Computed values

DFT-PBE predicts that hexagonal PtB (P63/mmc, hexagonal) has a volume of the conventional unit cell (4 atoms) of 44.60 Å³.

PET-OMat-S (machine-learned potential) predicts that TiNbRu4IrAl3 (Amm2) has a volume of the conventional unit cell (Z = 2) of 288.3 Å³.

MACE-MPA-0 (machine-learned potential) gives monoclinic Sr2Pd2Zn3 (C2/m, monoclinic) a volume of the conventional unit cell of 315.4 Å³ and a number of atoms in the cell of 14.

DFT-PBEsol gives monoclinic SnSi5Ge6 (Cm, monoclinic) a volume of the conventional unit cell of 539.4 Å³ and a number of formula units Z of 2.

DFT-PBEsol gives rhombohedral Pt3RhAl4 (R3, rhombohedral) a volume of the conventional unit cell (hexagonal axes) of 341.7 Å³ and a number of atoms in the cell of 24.

DFT-r2SCAN predicts that hexagonal SrAg4In (P-6m2, hexagonal) has a volume of the conventional unit cell of 135.1 Å³, a number of formula units Z of 1 and a volume per atom of 22.52 Å³.

r2SCAN+rVV10 predicts that rhombohedral Li2CuAl (R-3m, rhombohedral) has a volume of the conventional unit cell (hexagonal axes, Z = 6) of 328.1 Å³.

PBE0 gives rutile PdF2 a volume of the conventional unit cell (Z = 2) of 85.20 Å³.

DFT-PBEsol gives body-centered cubic Au a volume of the conventional unit cell (2 atoms) of 34.02 Å³.

DFT-PBE predicts that tetragonal BaSrZr2O6 (P4/mmm, tetragonal) has a volume of the conventional unit cell of 150.1 Å³ and a number of atoms in the cell of 10.

rVV10 gives trigonal TaNbHf2Se6Te2 (P3m1, trigonal) a volume of the conventional unit cell (24 atoms) of 612.6 Å³ and a volume per atom of 25.53 Å³.

DFT-r2SCAN gives trigonal ZrVInC (P-3m1, trigonal) a volume of the conventional unit cell of 127.5 Å³ and a number of atoms in the cell of 8.

DFT-PBE gives tetragonal RbLiPr2H6 (P4/nmm, tetragonal) a volume of the conventional unit cell of 328.6 Å³, a number of formula units Z of 2 and a volume per atom of 16.43 Å³.

r2SCAN+rVV10 gives orthorhombic RbAu (Pnma, orthorhombic) a volume of the conventional unit cell of 276.6 Å³ and a number of atoms in the cell of 8.

DFT-r2SCAN predicts that tetragonal Ir3Ge (I4/mcm, tetragonal) has a volume of the conventional unit cell of 229.5 Å³ and a number of formula units Z of 4.

DFT-r2SCAN predicts that tetragonal TaNi2Al5 (I4/mmm, tetragonal) has a volume of the conventional unit cell of 219.7 Å³ and a number of atoms in the cell of 16.

DFT-r2SCAN predicts that tetragonal CsLiMnAs2 (I-4m2, tetragonal) has a volume of the conventional unit cell of 264.3 Å³ and a number of atoms in the cell of 10.

DFT-PBE predicts that Ho3PtNi2Si3 (P-62m) has a volume of the conventional unit cell (Z = 1) of 155.8 Å³.

r2SCAN+rVV10 predicts that rhombohedral PtTi2Te4 (R-3m, rhombohedral) has a volume of the conventional unit cell (hexagonal axes) of 539.1 Å³ and a number of atoms in the cell of 21.

DFT-PBE gives monoclinic Pt3PdSi4 (Pm, monoclinic) a volume of the conventional unit cell of 123.5 Å³ and a number of atoms in the cell of 8.

DFT (LDA) predicts that cubic Cd3P2 (Pn-3m, cubic) has a volume of the conventional unit cell (10 atoms) of 229.0 Å³.

DFT-r2SCAN predicts that Ti3MoN5 (C2/m) has a volume of the conventional unit cell (Z = 12) of 1107 Å³.

DFT-HSE06 gives triclinic KHS (P1, triclinic) a volume of the conventional unit cell (Z = 2) of 131.6 Å³.

DFT-HSE06 gives cubic Mg2AuAs (Fm-3m, cubic) a volume of the conventional unit cell of 297.1 Å³ and a number of formula units Z of 4.